Calculated properties

With r2SCAN+U+rVV10, we obtain for FeH2I5 (space group P21/m) an energy above the convex hull of 94 meV atom⁻¹, a D_calc of 4.04 g/cc and a SOC-corrected formation energy of -0.058 eV/atom.
Calculations on VRuGe (space group P-3m1) with r2SCAN meta-GGA yield a ruthenium electric field gradient (Vzz) of 2.02 ×10²¹ V/m², an asymmetry parameter of the electric field gradient at Ru of 0.00, a magnitude of e²qQ/h at the Ru site of 22.5 MHz, a highest Ru NQR frequency of 6.75 MHz, a germanium electric field gradient (Vzz) of 0.69 ×10²¹ V/m² and an asymmetry parameter of the electric field gradient at Ge of 0.00.